Calculated properties

BaNi6P2 [#123] was studied in r²SCAN, where its energy above hull (E_hull) equals 91 meV atom⁻¹, its cohesive energy equals 4.54 eV atom⁻¹, its DOS at the Fermi level equals 0.90 per eV per atom, its γ_bare equals 18.99 mJ/(mol K²) and its mass density equals 6.86 g/cm^3.

Cs2AgEuCl6 [Fm-3m] was studied in r2SCAN+rVV10, where its energy above hull (E_hull) equals 0.0 meV atom⁻¹, its cohesive energy equals 3.59 eV atom⁻¹, its DOS at the Fermi level equals 0.36 per eV per atom, its γ_bare equals 8.6 mJ/(mol K²) and its mass density equals 4.02 g/cm^3.

Within r²SCAN, SScTi [#129] is found to have an energy above hull (E_hull) of 57 meV atom⁻¹, a cohesive energy of 5.25 eV atom⁻¹, a DOS at the Fermi level of 0.22 per eV per atom, a γ_bare of 1.53 mJ/(mol K²) and a mass density of 3.80 g/cm^3.

CoRh3Zn2 [#123] was studied in r²SCAN, where its energy above hull (E_hull) equals 8 meV atom⁻¹, its cohesive energy equals 4.29 eV atom⁻¹, its DOS at the Fermi level equals 0.46 per eV per atom, its γ_bare equals 6.48 mJ/(mol K²) and its mass density equals 10.42 g/cm^3.

Within r²SCAN, Ag8GaZn4 [#12] is found to have an energy above hull (E_hull) of 33 meV atom⁻¹, a cohesive energy of 2.44 eV atom⁻¹, a DOS at the Fermi level of 0.26 per eV per atom, a γ_bare of 7.9 mJ/(mol K²) and a mass density of 9.43 g/cm^3.

Ta4Co4Si7 [I4/mmm] was studied in r²SCAN, where its energy above hull (E_hull) equals 0.0 meV atom⁻¹, its cohesive energy equals 6.14 eV atom⁻¹, its DOS at the Fermi level equals 0.43 per eV per atom, its γ_bare equals 15.2 mJ/(mol K²), its mass density equals 10.04 g/cm^3 and its formation energy with SOC equals -0.582 eV atom⁻¹.

IrY2Zn [#38] was studied in r²SCAN, where its energy above hull (E_hull) equals 43 meV atom⁻¹, its cohesive energy equals 4.87 eV atom⁻¹, its DOS at the Fermi level equals 0.67 per eV per atom, its γ_bare equals 6.28 mJ/(mol K²), its mass density equals 8.11 g/cm^3 and its formation energy with SOC equals -0.652 eV atom⁻¹.

Within r2SCAN+rVV10, LiTl3Sb2Se6 [C2/m] is found to have an energy above hull (E_hull) of 26 meV atom⁻¹, a cohesive energy of 3.01 eV atom⁻¹, a DOS at the Fermi level of 0.39 per eV per atom, a γ_bare of 10.9 mJ/(mol K²), a mass density of 7.16 g/cm^3 and a formation energy with SOC of -0.443 eV atom⁻¹.

K3O8OsSr3 [#166] was studied in r²SCAN, where its energy above hull (E_hull) equals 69 meV atom⁻¹, its cohesive energy equals 4.66 eV atom⁻¹, its DOS at the Fermi level equals 0.16 per eV per atom, its γ_bare equals 5.5 mJ/(mol K²), its mass density equals 4.25 g/cm^3 and its formation energy with SOC equals -2.080 eV atom⁻¹.

Pd2SrZn3 [#63] was studied in r²SCAN, where its energy above hull (E_hull) equals 23 meV atom⁻¹, its cohesive energy equals 2.94 eV atom⁻¹, its DOS at the Fermi level equals 0.37 per eV per atom, its γ_bare equals 5.28 mJ/(mol K²) and its mass density equals 7.23 g/cm^3.

Within r²SCAN, Ga3Pd4SbSr2 [#115] is found to have an energy above hull (E_hull) of 99 meV atom⁻¹, a cohesive energy of 3.87 eV atom⁻¹, a DOS at the Fermi level of 0.37 per eV per atom, a γ_bare of 8.7 mJ/(mol K²), a mass density of 7.45 g/cm^3 and a formation energy with SOC of -0.759 eV atom⁻¹.

Within r²SCAN, Sr5CaAg6 [Immm] is found to have an energy above hull (E_hull) of 62 meV atom⁻¹, a cohesive energy of 2.59 eV atom⁻¹, a DOS at the Fermi level of 0.83 per eV per atom, a γ_bare of 23.4 mJ/(mol K²) and a mass density of 5.40 g/cm^3.